r2SCAN+U shifted to the HSE06 gap run on Li₃Al₂VO₆ (C2/m) finished: static refractive index n(0) = 1.78, optical permittivity ε_opt = 3.18, refractive index n (λ = 589 nm) = 1.80, Δn(λ → ∞) = 0.080, birefringence value (Δn) at λ = 589 nm = 0.086, V-number = 53